compound, space group, theory, remark, result
indium manganese oxide InMnO₃, Pnma, DFT (PBEsol), -, cell volume V 212.9 Å³; number of atoms in the cell 20; volume per atom 10.65 Å³
scandium aluminum zirconium selenide ScAlZrSe₅, Pnma, r²SCAN+rVV10, -, cell volume (32 atoms) 842.2 Å³; volume per atom 26.32 Å³
potassium copper arsenide K₂CuAs, Cmcm, optB88-vdW, -, cell volume V 438.3 Å³; number of formula units Z 4
Au₃NbSe₃Te, R3m, hybrid DFT (HSE06), -, volume of the unit cell (hexagonal axes) 695.7 Å³; number of atoms in the cell 24
CsCl-type CsBr, -, DFT (PBEsol), -, unit cell volume 76.07 Å³; number of formula units Z 1
ZnSnF6, R-3, DFT-LDA, -, unit cell volume (hexagonal axes) 290.1 Å³; number of formula units Z 3
magnesium tin sulfide MgSn₅S₆, C2/m, DFT (PBEsol), -, volume of the conventional unit cell 550.6 Å³; number of atoms in the cell 24; volume per atom 22.94 Å³
Fe-W compound FeW₃, Fm3̄m, DFT (PBEsol), -, cell volume V 233.8 Å³; number of formula units Z 4
Ti-V-Re-Al compound Ti₂VRe₆Al₃, Immm, DFT (r2SCAN), -, unit-cell volume 345.6 Å³; number of atoms in the cell 24; volume per atom 14.40 Å³
LaPd2As2, I4/mmm, revPBE, -, unit cell volume 206.4 Å³; number of atoms in the cell 10; volume per atom 20.64 Å³
Sn₂PbSSeTe, I4mm, r²SCANh+SOC, -, cell volume V (Z = 2) 350.9 Å³
AuSnInSe3, Cmcm, hybrid DFT (HSE06), -, conventional cell volume (24 atoms) 626.2 Å³
Al2HfTi5N9H2, P3m1, DFT (r2SCAN), -, unit cell volume (19 atoms) 186.2 Å³
CoPSe, P2₁/c, PET-OMat-S (machine-learned potential), -, volume of the unit cell 180.7 Å³; number of formula units Z 4
Ca2AuO2I, R-3m, DFT (PBEsol), -, "unit cell volume (hexagonal axes, Z = 3) 376.7 Å³; volume per atom 20.93 Å³"
AlBNAs, P6̄m2, MACE-MPA-0+D3(BJ) (machine-learned potential), doubtful: it relaxed to a cell whose proportions differ from the given one's by over 8%, unit cell volume (4 atoms) 54.28 Å³; volume per atom 13.57 Å³
MgZn3TeS3, P3m1, r²SCAN+rVV10, -, unit cell volume 178.0 Å³; number of formula units Z 1; volume per atom 22.25 Å³
Sr-Mg-Zr-Pt compound SrMgZrPt₂, I4̄m2, DFT (PBEsol), -, unit cell volume (10 atoms) 221.7 Å³
cobalt selenide CoSe, P6₃/mmc, DFT (PBE), -, volume of the unit cell 58.74 Å³; number of atoms in the cell 4
Ga₃B₂Sb₅, Imm2, DFT (PBEsol), -, volume of the unit cell (Z = 2) 474.4 Å³
Pd-Pt-Zn compound Pd₄PtZn₃, Pmmm, DFT (r2SCAN), -, unit cell volume 115.0 Å³; number of formula units Z 1; volume per atom 14.37 Å³
wurtzite InN, -, PW91, -, cell volume (4 atoms) 64.30 Å³; volume per atom 16.08 Å³
Pd-Ga compound Pd₇Ga₃, C2/m, DFT (PBE), -, unit-cell volume (20 atoms) 301.8 Å³
Cs₄B₆Bi₃Sb₈, F23, hybrid DFT (HSE06), -, unit cell volume (168 atoms) 6223 Å³